First-principles data

- Cd6TeSe5 (space group P1): hybrid DFT (HSE06) (remark: doubtful) calculated E<sub>g</sub> (direct) 1.044 eV
- Mg<sub>2</sub>Cd<sub>3</sub>SeS<sub>4</sub> (space group Cm): TASK calculated E<sub>g</sub> (direct) 3.362 eV
- yttrium scandium nitride (Y<sub>2</sub>Sc<sub>5</sub>N<sub>7</sub>) (space group C2/m): HISS+SOC calculated E<sub>g</sub> (direct) 2.093 eV, direction-averaged hole mass m<sub>h</sub> (harmonic mean) 0.376 m₀
- Cu<sub>2</sub>BiSbS<sub>2</sub>Cl<sub>4</sub> (space group Amm2): r2SCAN+D3(BJ) calculated E<sub>g</sub> (direct) 0.685 eV